Calculated properties

post-perovskite PtCaO$_{3}$ was studied in r2SCAN, where its Debye temperature Θ$_{D}$ from the average sound velocity equals 461.1 K.
Within PBEsol, AlPt$_{2}$Ni$_{2}$ (C2/m) is found to have a Debye temperature Θ$_{D}$ from the average sound velocity of 326.6 K.
Within PBEsol, AuNbTi$_{2}$ (P4/mmm) is found to have a Debye temperature Θ$_{D}$ from the average sound velocity of 297.1 K.
Within PBEsol, ZnCaBa (I4mm) is found to have a Debye temperature Θ$_{D}$ from the average sound velocity of 190.7 K.
Within MACE-MPA-0 (machine-learned potential), ordered Zn$_{0.5}$Cd$_{0.5}$SnAs$_{2}$ (P1) is found to have a Debye temperature Θ$_{D}$ from the average sound velocity of 208.2 K.
Within MACE-MPA-0 (machine-learned potential), Pd4MnPt5Ni4 (Amm2) is found to have a Debye temperature Θ$_{D}$ from the average sound velocity of 314.2 K.
Within r2SCAN, Ti2RuNiBi2 (I-42d) is found to have a Debye temperature Θ$_{D}$ from the average sound velocity of 288.0 K.
NbTa$_{2}$GeSi$_{5}$ (C2) was studied in PBEsol, where its Debye temperature Θ$_{D}$ from the average sound velocity equals 558.3 K.
Within PBEsol, CdSr$_{5}$O$_{6}$ (C2/m) is found to have a Debye temperature Θ$_{D}$ from the average sound velocity of 399.6 K.
In4B2Sb3As3 (P-4m2) was studied in PBEsol, where its Debye temperature Θ$_{D}$ from the average sound velocity equals 232.1 K.
Within PBEsol, Ir$_{2}$Ti (C2/m) is found to have a Debye temperature Θ$_{D}$ from the average sound velocity of 423.2 K.
Within PBEsol, ordered Na$_{1.5}$Li$_{0.5}$Te (P$\bar{4}$m2) is found to have a Debye temperature Θ$_{D}$ from the average sound velocity of 200.5 K.